Calculated properties

Mg4Pt2Ga3, (100) film, about 14 Å thick (on the ordered crystal's own axes), with In for the outermost Mg | hybrid DFT (HSE06) | workfunction 4.27 eV
monoclinic SrBeF4 (strontium fluoroberyllate) (space group P2_1/c, monoclinic) | DFT (r2SCAN) | c_v at 298 K 0.672 J/(g K)
CuGa0.25B0.75S2 (space group I-42d, tetragonal), random alloy | hybrid DFT (HSE06) | calculated electronic band gap E_g with SOC included 2.84 eV
tetragonal Ta4WCr (space group P4/mmm, tetragonal) | hybrid DFT (HSE06) | average DOS within approximately ±0.2 eV of the Fermi level 0.838 states/eV per atom
Sr2CaWO6 (space group P21/c), Li on Sr's site | DD-RSH-CAM | (+1/0) level relative to the valence band maximum 2.10 eV | (+1/0) level's depth below the conduction band minimum 3.90 eV | (0/−1) level relative to the valence band maximum 2.16 eV | (0/−1) level's depth below the conduction band minimum 3.84 eV
hexagonal Sc2NiP2 (space group P6_3/mmc, hexagonal) | DFT (r2SCAN) | EFG tensor eigenvalue V_zz for Sc -0.36 ×10²¹ V/m² | EFG asymmetry (Sc) 0.00 | magnitude of C_Q(Sc) 1.92 MHz | highest Sc NQR frequency 0.412 MHz | EFG tensor eigenvalue V_zz for Ni 3.04 ×10²¹ V/m² | EFG asymmetry (Ni) 0.00
cubic TiIrZnGa (space group F-43m, cubic) | DFT (r2SCAN) | energy above the ground-state hull 88 meV per atom | atomization energy per atom 4.60 eV atom⁻¹ | density 10.86 g cm⁻³ | SOC-corrected formation energy -0.566 eV atom⁻¹
Hf3Te2 (space group P4/mnc) | optB86b-vdW | calculated band-gap energy 0.00 eV
4H-silicon carbide, 300 K | DFT (r2SCAN) | phonon thermal conductivity 400 W/m-K | lattice thermal conductivity without isotope scattering 450 W/m-K | phonon thermal conductivity for a grain size of 100 nm 91 W/m-K | lattice thermal diffusivity 180 mm²/s | constant-volume volumetric heat capacity ρc_v 2.14 MJ/(m³ K) | anharmonic linewidth/frequency (heat-capacity-weighted, %) 0.13; vs measured: thermal conductivity 5 W/(cm K) (4H)
hexagonal Ta3SiB4 (space group P-6m2, hexagonal) | DFT (r2SCAN) | E_f -0.67 eV atom⁻¹
LaInO3 (space group P63/mmc) | DFT (r2SCAN) (remark: has imaginary modes) | most negative phonon frequency -62 cm⁻¹ | phonon cut-off frequency ν_max 635 cm⁻¹
orthorhombic LaSi2P6 (space group Cmc2_1, orthorhombic), substitutional germanium impurity at the phosphorus site (Ge(P)), crystallographic site 4a located at 0, 0.08, 0.72 | r²SCAN with HSE06 band edges | (0/−1) level relative to the valence band maximum 0.14 eV | (0/−1) level's depth below the conduction band minimum 1.32 eV
monoclinic MgRh2Pt8 (space group C2/m, monoclinic) | DFT (r2SCAN) | D(E_F) with spin-orbit interaction 1.25 per eV per atom | cohesion energy calculated with SO coupling 5.07 eV atom⁻¹
hexagonal YSH (space group P6_3/mmc, hexagonal) | vdW-DF-cx | lowest zone-centre optic mode frequency (negative when imaginary) 132.8 cm⁻¹
MgBeC4 (space group Cmmm) | PET-MAD-S 1.6 (machine-learned potential) (remark: without LO-TO splitting) | highest optical phonon frequency at Γ 1964 cm⁻¹
triclinic HgGaCl4 (space group P-1, triclinic), at 4 gigapascals | PET-MAD-S 1.6+D3(BJ) (machine-learned potential) | atomic volume 22.8 Å³ per atom
tetragonal AgGa8Al5 (space group I-4, tetragonal) | DFT (r2SCAN) | Fermi-level density of states 0.37 per eV per atom
ZnO (zinc oxide), substitutional nitrogen impurity at the oxygen site (N(O)) | r²SCAN with HSE06 band edges | ZPL position for hole capture by a center of charge -1 1.57 eV | Franck-Condon shift d_FC for capture of a hole by a center of charge -1 0.41 eV | average phonon energy for hole capture in charge state -1 46 meV | lower bound on the Huang–Rhys factor S for hole capture in charge state -1 8.9 | classical hole capture barrier (q = -1) 0.82 eV | PL peak position for radiative hole capture by the -1 charge state 1.16 eV
orthorhombic Sr8Si11 (space group Imm2, orthorhombic) | DFT (r2SCAN) (remark: metallic, and in good metals electrons carry most of the heat) | bulk-to-shear modulus ratio 1.42 | longitudinal wave speed c_L 5.26 km s⁻¹ | v_t 3.17 km s⁻¹ | average elastic wave velocity v_m 3.51 km s⁻¹ | Debye temperature 354 K | minimum lattice thermal conductivity 0.74 W/m-K
tetragonal Sc5Cu4Au (space group P4/mmm, tetragonal) | DFT (r2SCAN) | ⟨V_Bader⟩(Sc) 11.5 Å^3 | ⟨V_Bader⟩(Cu) 22.4 Å^3 | ⟨V_Bader⟩(Au) 27.2 Å^3
orthorhombic ordered La2AsSe0.5S0.5 (space group Imma, orthorhombic) | r²SCAN+rVV10 | ε_2^inter(3 eV) 5.2 | ε_2^inter(5 eV) 7.4
orthorhombic Sc2Pt4AlSi (space group Amm2, orthorhombic) | DFT (r2SCAN) | Fermi-level density of states 0.27 per eV per atom
orthorhombic KTl2CuCl5 (space group Ibam, orthorhombic) | r²SCAN+rVV10 | energy above the ground-state hull 27 meV per atom | atomization energy per atom 3.12 eV atom⁻¹ | density 4.76 g cm⁻³ | SOC-corrected formation energy -1.266 eV atom⁻¹
fluorite ceria | DFT (r2SCAN) | hole polaron binding energy (Fröhlich model) 126 meV | electron Fröhlich polaron binding energy 245 meV